First-principles data

formula, space group, theory, volume-specific absorption cross-section σ_abs/V of a small sphere in H₂O (400–700 nm) [μm²/μm³], volume-specific absorption cross-section σ_abs/V of a small sphere in H₂O (700–1350 nm) [μm²/μm³]
AgSc5Zn4, P4/mmm, r2SCAN meta-GGA, 20, 8.1